Calculations on Ni5Ga3 in Cmmm with PBE yield a net moment of 0.00 μB/formula unit.

Calculations on Ru2 W1 Zn1 in Fm-3m with r²SCAN yield a total magnetic moment per formula unit of 0.00 μB.

With PBE0, we obtain for Cl3 Mn1 in P3_212 (remark: not the ground state) a net moment of 4.0 μB/formula unit.

With r²SCAN, we obtain for Ag3 Ca4 In1 in R-3m a magnetic moment of 0.00 μB per formula unit.

With r2SCAN+rVV10, we obtain for Pt1 Sr1 in P6_3/mmc a magnetic moment of 0.00 μB/formula unit.

Calculations on Cu2 Hf1 Ru5 in Pbcm with r²SCAN yield a magnetic moment of 0.00 μB/formula unit.

With r2SCAN+rVV10, we obtain for Ti2Ta2Ga5Sb3 in P2 a total magnetic moment of 0.00 μB/formula unit.

Calculations on Cr3ReSi4 in R3 with PBE (remark: doubtful; another spin order may be lower) yield a total magnetic moment of 2.66 μB/formula unit.

With r2SCAN+rVV10, we obtain for Fe1 Na2 O3 in Cmc2_1 a magnetic moment of 0.00 μB/formula unit.

Calculations on O1 S4 Zn5 in Cmc2_1 with r²SCAN yield a total spin moment per formula unit of 0.00 μB.

With r²SCAN, we obtain for Cr6Ni16Si7 in Fm-3m a net magnetic moment of 8.25 μB/formula unit.

With r²SCAN, we obtain for Heusler LiAg2Sn in Fm-3m a magnetic moment per formula unit of 0.00 μB.

With r²SCAN, we obtain for Ge1 Ni1 in Cmcm a magnetic moment per formula unit of 0.00 μB.

With r²SCAN, we obtain for Cl6 Mg1 Na1 Ru1 in P-31c a net magnetic moment of 0.00 μB per formula unit.

With r²SCAN, we obtain for Ge3 Ir1 Th1 in I4mm a total spin moment of 0.00 μB/formula unit.

Calculations on Ca2AgPCl2 in P63/mmc with r2SCAN+rVV10 yield a magnetic moment of 0.00 μB/formula unit.

Calculations on Lu1 O2 Rb1 in R-3m with r²SCAN yield a total spin moment of 0.00 μB/formula unit.

Calculations on Mn1 O6 Sr2 W1 in R-3 with r²SCAN yield a total magnetic moment of 0.00 μB/formula unit.

With r2SCAN+U, we obtain for CrTcCl6 in R3 a magnetic moment of 0.00 μB per formula unit.

Calculations on Sb4Se3 in Pnma with r2SCAN+D4 yield a magnetic moment of 0.00 μB/formula unit.

With r²SCAN, we obtain for NaTcO(AsO4) in Pnma a magnetic moment of 0.00 μB per formula unit.

Calculations on Fe2 Na1 Se4 Tl1 in C2 with PBE0 yield a net moment of 0.00 μB per formula unit.

With r2SCAN+rVV10, we obtain for Lu3 O6 Rh1 in P2_1/c a total magnetic moment of 0.00 μB per formula unit.

With r²SCAN, we obtain for As1 Fe1 Se1 in P2_12_12_1 a net magnetic moment per formula unit of 0.00 μB.

With PBE, we obtain for chalcopyrite TlCuS2 a net moment per formula unit of 0.00 μB.

Calculations on Fe1 Li1 Nb1 O4 in Imma with r²SCAN (remark: another spin order may be lower) yield a total spin moment of 4.00 μB per formula unit.

With PBE+U, we obtain for Ag1 Mn1 Nb1 O4 in P4_122 a magnetic moment of 0.00 μB/formula unit.

With r²SCAN, we obtain for Cr4 N3 Na1 O2 in R-3m a net moment per formula unit of 0.00 μB.

Calculations on Fe1 Pd4 Pt4 in C2/m with PBEsol (remark: another spin order may be lower) yield a total magnetic moment per formula unit of 4.80 μB.

With r²SCAN, we obtain for Li3 Ni8 Tm1 in R3m (remark: 4f moments left out) a net moment per formula unit of 0.00 μB.

With r²SCAN, we obtain for Co13Ga3 in Amm2 a net moment of 21.42 μB per formula unit.

With r2SCAN+rVV10, we obtain for NaZn2GaTe4 in I-42m a magnetic moment of 0.00 μB/formula unit.